DFT results

formula & symmetry & method & remark & result \\
\hline
Cr$_{2}$Pd$_{8}$As & Immm, orthorhombic & r2SCAN & - & volume of the unit cell (Z = 2) 338.4 Å³; volume per atom 15.38 Å³ \\
BaZn$_{2}$S$_{3}$ & P$\bar{4}$m2, tetragonal & r2SCAN & - & cell volume (Z = 2) 268.2 Å³; volume per atom 22.35 Å³ \\
TaSb2VO10 & Amm2 & PET-MAD-S 1.6 (machine-learned potential) & - & volume of the unit cell (28 atoms) 442.1 Å³ \\
Sn$_{4}$Ge$_{2}$Se$_{3}$Te$_{3}$ & P3m1, trigonal & PBEsol & - & volume of the unit cell (Z = 1) 323.5 Å³; volume per atom 26.96 Å³ \\
CsZr$_{6}$C$_{4}$Sb$_{3}$ & R$\bar{3}$m, rhombohedral & r2SCAN & - & volume of the conventional unit cell (hexagonal axes, Z = 6) 1824 Å³; volume per atom 21.71 Å³ \\
Hf$_{2}$TaFe$_{8}$Al & P$\bar{4}$m2, tetragonal & revTPSS & - & cell volume 156.4 Å³; number of atoms in the cell 12 \\
NbCr$_{3}$C$_{4}$ & Pmmm, orthorhombic & PET-OMat-S (machine-learned potential) & - & unit cell volume 75.15 Å³; number of formula units Z 1 \\
BiI & F-43m & r²SCAN+rVV10 & - & volume of the conventional unit cell (8 atoms) 411.9 Å³; volume per atom 51.48 Å³ \\
SnTeH$_{2}$ & R$\bar{3}$m, rhombohedral & rVV10 & - & conventional cell volume (hexagonal axes) 424.4 Å³; number of formula units Z 6; volume per atom 17.68 Å³ \\
GeSi$_{3}$ & Pmm2, orthorhombic & r2SCAN & - & conventional cell volume 248.9 Å³; number of formula units Z 3; volume per atom 20.74 Å³ \\
half-Heusler TiPtSn & F$\bar{4}$3m, cubic & r²SCAN+rVV10 & - & volume of the conventional unit cell (Z = 4) 234.7 Å³ \\
Sc$_{2}$W$_{2}$BC$_{2}$ & P1, triclinic & SevenNet-l3i5 (machine-learned potential) & - & cell volume (Z = 2) 189.0 Å³ \\
Rb$_{2}$Mg$_{2}$Te$_{3}$ & C2/c, monoclinic & r²SCAN+rVV10 & - & unit-cell volume 2094 Å³; number of atoms in the cell 56; volume per atom 37.40 Å³ \\
Rh$_{2}$HfGa & I4/mmm, tetragonal & r2SCAN & - & unit cell volume 122.2 Å³; number of atoms in the cell 8 \\
In3Al4P4Bi3 & R3m & PBEsol & - & volume of the conventional unit cell (hexagonal axes, 42 atoms) 1103 Å³ \\
LiSnTeI & P4/mmm & r²SCAN+rVV10 & - & conventional cell volume (Z = 5) 599.4 Å³; volume per atom 29.97 Å³ \\
Ag2ZnSiO4 & I-4 & SevenNet-l3i5 (machine-learned potential) & - & unit cell volume 216.2 Å³; number of atoms in the cell 16 \\
C$_{8}$H$_{16}$CuIN$_{2}$ & C222$_{1}$, orthorhombic & r²SCAN+rVV10 & - & cell volume V 1091 Å³; number of formula units Z 4 \\
LaY2TiO & P4/mmm & SCAN+rVV10 & - & unit cell volume (Z = 1) 112.9 Å³ \\
Ag5Au6Zn & Cmmm & r2SCAN & - & volume of the conventional unit cell (24 atoms) 410.4 Å³; volume per atom 17.10 Å³ \\
NbWGe & P$\bar{6}$2m, hexagonal & PET-OMAD-S (machine-learned potential) & - & volume of the conventional unit cell (Z = 3) 142.3 Å³ \\
AlB$_{3}$N$_{4}$ & P$\bar{4}$3m, cubic & PBEsol & - & cell volume V (Z = 1) 55.70 Å³; volume per atom 6.962 Å³ \\
Sc4HgAs4S & R3m, #160 & r2SCAN & - & cell volume V (hexagonal axes, Z = 3) 836.4 Å³ \\
FeRh$_{2}$In & P4/mmm, tetragonal & SevenNet-l3i5 (machine-learned potential) & doubtful: it relaxed to a cell whose proportions differ from the given one's by over 8% & volume of the conventional unit cell 61.99 Å³; number of formula units Z 1 \\